DFT results

Sc₃Ni₆Zn₂In [Immm, #71]; DFT (r2SCAN); ρ 7.267 g/cm³; average nearest-neighbor distance 2.574 Å; unit-cell edge length a 4.287 Å; b-axis length 6.073 Å; lattice constant c 12.86 Å; average nearest-neighbor distance around In (CN = 8) 2.692 Å
MnCo₂NiN [P4/mmm, #123]; DFT (r2SCAN); ρ 7.68 g/cm³
YNiRuIrPdZn [Cm]; DFT (r2SCAN); ρ 11.06 g/cm³; formation energy with respect to competing phases 77 meV/atom; cohesive energy (E_coh) 5.09 eV/atom; electronic density of states at the Fermi level N(EF) 0.69 per eV per atom
Hf₃Pd [Pm3̄n, #223]; DFT (r2SCAN); ρ 13.56 g/cm³; average nearest-neighbor distance 2.778 Å; unit-cell edge length a 5.397 Å; avg. NN distance at the Hf site (14 neighbors) 3.136 Å
Mn₃Cr(PO₄)₄ [P1̄, #2]; r2SCAN+U; ρ 3.74 g/cm³; formation energy with respect to competing phases 0 meV/atom
GeH₄ [C2/c, #15]; rev-vdW-DF2; ρ 1.935 g/cm³; average nearest-neighbor distance 1.308 Å; lattice constant c 4.729 Å; β (conventional cell) 96.10 deg; shortest interatomic distance involving Ge 1.678 Å
cubic TiAl₃; DFT (r2SCAN); ρ 3.45 g/cm³; formation energy with respect to competing phases 33 meV/atom; cohesive energy (E_coh) 4.27 eV/atom; electronic density of states at the Fermi level N(EF) 0.55 per eV per atom; vs measured: TiAl3 (I4/mmm): density 3.3 g/cm³
La₇Pd₂Ag₂ [Imm2, #44]; DFT (r2SCAN); ρ 6.84 g/cm³
AcTlPo₂ [R3̄m, #166]; r2SCAN+rVV10; ρ 8.46 g/cm³; formation energy with respect to competing phases 20 meV/atom; cohesive energy (E_coh) 3.87 eV/atom
TiCoB [P6̄2m, #189], spin polarization neglected; DFT (r2SCAN); ρ 6.44 g/cm³; cohesive energy (E_coh) 5.88 eV/atom; electronic density of states at the Fermi level N(EF) 0.274 per eV per atom
PdNbO₄ [Pc, #7]; DFT (r2SCAN); ρ 6.34 g/cm³; formation energy with respect to competing phases 45 meV/atom; cohesive energy (E_coh) 5.50 eV/atom; electronic density of states at the Fermi level N(EF) 0.23 per eV per atom
LiBC [P6₃/mmc, #194]; DFT (r2SCAN); ρ 2.17 g/cm³; formation energy with respect to competing phases -87 meV/atom; cohesive energy (E_coh) 5.58 eV/atom
ScAu₂Al [P6₃/mmc, #194]; DFT (r2SCAN); ρ 10.57 g/cm³; formation energy with respect to competing phases 9 meV/atom; cohesive energy (E_coh) 4.37 eV/atom; electronic density of states at the Fermi level N(EF) 0.50 per eV per atom
ScPdB₃ [P6̄m2, #187]; DFT (PBEsol); ρ 6.08 g/cm³; formation energy with respect to competing phases 96 meV/atom; electronic density of states at the Fermi level N(EF) 0.43 per eV per atom
Co₈₄Ta₁₀W₆ glass (at.%); DFT (r2SCAN) (remark: a learned potential made the glass; some cells are partly ordered); mass density 11.0 g/cm³
amorphous SnO₂–Al₂O₃–In₂O₃ (73.4 mol% SnO₂, 13.3 mol% Al₂O₃, 13.3 mol% In₂O₃); r2SCAN+rVV10 (remark: a learned potential made the glass); mass density 6.003 g/cm³; elastic modulus (E) 128.951 GPa; mean coordination of the cations 5.550; average bond distance 2.044 Å; formation energy -2.022 eV/atom
RuOs₃ [P6₃/mmc, #194]; DFT (r2SCAN); ρ 20.10 g/cm³; formation energy with respect to competing phases 0 meV/atom; cohesive energy (E_coh) 7.67 eV/atom; electronic density of states at the Fermi level N(EF) 0.61 per eV per atom
SnSbSe₃ [P2₁/m, #11]; r2SCAN+rVV10; ρ 5.93 g/cm³; formation energy with respect to competing phases 45 meV/atom; cohesive energy (E_coh) 3.20 eV/atom; electronic density of states at the Fermi level N(EF) 0.47 per eV per atom
Sr₂Au₂GeSi [P4mm, #99]; DFT (r2SCAN); ρ 7.521 g/cm³; average nearest-neighbor distance 2.836 Å; unit-cell edge length a 4.558 Å; lattice constant c 7.120 Å; avg. NN distance at the Au site (4 neighbors) 2.677 Å
SnGeO₄ [Cmmm, #65]; r2SCAN+rVV10; ρ 6.65 g/cm³; formation energy with respect to competing phases 50 meV/atom; cohesive energy (E_coh) 4.99 eV/atom
amorphous Fe65B26Cr9; DFT (r2SCAN) (remark: a learned potential made the glass); mass density 7.12 g/cm³
Fe₅₅Y₂₀Si₁₂B₁₃ glass (at.%); DFT (r2SCAN) (remark: a learned potential made the glass); mass density 5.93 g/cm³
AlHTe [C2/m, #12]; r2SCAN+rVV10; ρ 4.02 g/cm³; formation energy with respect to competing phases -1 meV/atom; cohesive energy (E_coh) 3.19 eV/atom
BaNbNiAs₂ [I4̄m2, #119]; DFT (r2SCAN); ρ 6.54 g/cm³
Hf3S5 [C2/c]; r2SCAN+rVV10; ρ 6.92 g/cm³; formation energy with respect to competing phases 35 meV/atom; cohesive energy (E_coh) 6.19 eV/atom; electronic density of states at the Fermi level N(EF) 0.35 per eV per atom
KPd8Se4Br8 [P-4m2]; DFT (r2SCAN); ρ 5.31 g/cm³; formation energy with respect to competing phases 17 meV/atom; cohesive energy (E_coh) 3.13 eV/atom; electronic density of states at the Fermi level N(EF) 0.31 per eV per atom
AgSn₂Bi₃ [R3̄m, #166]; r2SCAN+rVV10; ρ 8.34 g/cm³; formation energy with respect to competing phases 47 meV/atom; cohesive energy (E_coh) 2.91 eV/atom; electronic density of states at the Fermi level N(EF) 0.16 per eV per atom
Mg₄Mo₃O₁₂ [Pnma, #62]; r2SCAN+U; ρ 4.12 g/cm³; formation energy with respect to competing phases 58 meV/atom
YHfFe2CGe2 [Cm]; DFT (r2SCAN); ρ 8.571 g/cm³; average nearest-neighbor distance 2.128 Å; unit-cell edge length a 10.40 Å; b-axis length 3.811 Å; lattice constant c 6.613 Å; β (conventional cell) 127.5 deg
Th4Pt4CdPb [P4/m]; DFT (r2SCAN); ρ 13.85 g/cm³; cohesive energy (E_coh) 6.17 eV/atom; electronic density of states at the Fermi level N(EF) 0.577 per eV per atom
amorphous As27Te65S8; r2SCAN+rVV10 (remark: a learned potential made the glass); mass density 5.328 g/cm³; elastic modulus (E) 19.652 GPa; mean coordination number (MCN) 2.387; average bond distance 2.672 Å; formation energy 0.095 eV/atom
ScCr₂As₂ [I4/mmm, #139]; r2SCAN+rVV10; ρ 5.84 g/cm³; formation energy with respect to competing phases 308 meV/atom; cohesive energy (E_coh) 4.07 eV/atom; electronic density of states at the Fermi level N(EF) 0.53 per eV per atom